strained cells' stresses (r2SCAN+rVV10) run on orthorhombic MgSiN2 [Pna21] finished: P-wave modulus (AMSET input) = 343 GPa
strained cells' stresses (r2SCAN+rVV10) run on Na2PtC2 [P-3m1, #164] finished: P-wave modulus (AMSET input) = 93 GPa
strained cells' stresses (r2SCAN) run on LuZn3N3 [P63/mmc, #194] finished: P-wave modulus (AMSET input) = 256 GPa
strained cells' stresses (r2SCAN) run on Mg2GaSbO6 [R3, #146] finished: P-wave modulus (AMSET input) = 313 GPa
strained cells' stresses (r2SCAN+rVV10) run on Ba2SnTe3 [C2/m], temperature: 600, bands: hse06, carriers: electrons, doping: 19 finished: P-wave modulus (AMSET input) = 59 GPa